Calculated properties

r²SCAN predicts that interstitial He (He_i) in Cu23Ag17 (space group P1) has a binding energy of an extra helium atom to the host lattice of -2.53 eV, a lattice volume expansion due to a single helium interstitial of 12.3 Å³ and a difference in total cell magnetic moment (with minus without one interstitial He atom) of 0.00 μB.